Calculated properties

YOF (0001) covered by PbSe (111) was studied in r2SCAN+rVV10, where its work of interfacial separation equals 0.195 J/m^2, its smallest cross-interface atomic separation equals 2.85 angstrom and its interfacial dipole shift equals 0.102 eV. Within r2SCAN+rVV10, Im-3m Na(100) on P-3m1 Ta2C(01-11) is found to have a work of interfacial separation of 1.01 J/m^2, a smallest cross-interface atomic separation of 2.47 angstrom and a ΔΦ (Na relative to Ta₂C) of -1.89 eV. Pm-3m RuAl(100) on Pm-3m ScPt3(100) was studied in r2SCAN+rVV10, where its work of interfacial separation equals 4.35 J/m^2, its smallest cross-interface atomic separation equals 2.49 angstrom and its ΔΦ (RuAl relative to ScPt₃) equals -0.24 eV. CuBSe₂ (103) covered by CaSnF₆ (011̄2) was studied in r2SCAN+rVV10, where its work of interfacial separation equals 0.51 J/m^2, its smallest cross-interface atomic separation equals 1.39 angstrom and its interfacial dipole shift equals 0.26 eV.